Ba3RhAu [P21/m] was studied in r2SCAN meta-GGA, where its interband ε2 (0.5 eV) equals 40, its interband ε2 (0.75 eV) equals 27, its interband ε2 (1 eV) equals 14, its interband ε2 (1.25 eV) equals 12, its interband ε2 (1.5 eV) equals 12 and its interband ε2 (2 eV) equals 13.

Within r2SCAN meta-GGA, VOs [Pm-3m, cubic] is found to have an interband ε2 (0.5 eV) of 28, an interband ε2 (0.75 eV) of 8.5, an interband ε2 (1 eV) of 9.5, an interband ε2 (1.25 eV) of 16, an interband ε2 (1.5 eV) of 25 and an interband ε2 (2 eV) of 25.